Simulation summary

Q: What does GGA-PBE give for TaNbC (P3m1)?
A: The cell volume V (Z = 1) is 42.20 Å³.

Task: estimate the PET-OMAD-S (machine-learned potential) result for rhombohedral Sc3InN4 (R-3m).
Answer: volume of the unit cell (hexagonal axes) 275.9 Å³, number of formula units Z 3 and volume per atom 11.50 Å³

Task: estimate the PET-OMat-S+D3(BJ) (machine-learned potential) result for rhombohedral HfSSe (R3m).
Answer: unit cell volume (hexagonal axes) 203.0 Å³ and number of formula units Z 3

Q: What does HSE give for trigonal CdGeO3 (P-31c)?
A: The cell volume V is 227.4 Å³ and the number of atoms in the cell is 20.

Q: What does GGA-PBEsol give for tetragonal VTaC2 (P4mm)?
A: The unit cell volume is 120.1 Å³, the number of atoms in the cell is 12 and the volume per atom is 10.01 Å³.

Q: What does r²SCAN+rVV10 give for honeycomb Na2IrO3?
A: The unit cell volume (24 atoms) is 266.6 Å³.

Q: What does vdW-DF-C09 give for AlSe (R3m)?
A: The unit cell volume (hexagonal axes) is 296.2 Å³ and the number of formula units Z is 6.

Task: estimate the r²SCAN result for orthorhombic Sr3Pd4Ge4 (Immm).
Answer: unit-cell volume (Z = 2) 484.9 Å³

Q: What does GGA-PBEsol give for monoclinic Cu2CdIn2Se5 (Cm)?
A: The conventional cell volume is 497.0 Å³ and the number of atoms in the cell is 20.

Task: estimate the r²SCAN+U result for BaThTi2O6 (P2/c).
Answer: volume of the conventional unit cell 258.4 Å³ and number of formula units Z 2

Task: estimate the optB88-vdW result for hexagonal NbP (P-6m2).
Answer: cell volume V (2 atoms) 32.50 Å³

Q: What does r²SCAN+rVV10 give for orthorhombic ScGaSb2 (Pnma)?
A: The cell volume is 415.7 Å³ and the number of atoms in the cell is 16.

Q: What does optB88-vdW give for orthorhombic Fe2SiO4 (Pnma)?
A: The conventional cell volume is 302.7 Å³, the number of formula units Z is 4 and the volume per atom is 10.81 Å³.

Q: What does GGA-PBEsol give for orthorhombic ZrRuSi4 (Amm2)?
A: The cell volume is 175.1 Å³, the number of formula units Z is 2 and the volume per atom is 14.59 Å³.

Task: estimate the r²SCAN+rVV10 result for orthorhombic AgBi2TaS6 (Pmc21).
Answer: unit cell volume (20 atoms) 461.8 Å³

Q: What does RPBE+U give for rhodochrosite (MnCO3) (remark: not the ground state)?
A: The volume of the unit cell (hexagonal axes) is 338.4 Å³, the number of formula units Z is 6 and the volume per atom is 11.28 Å³.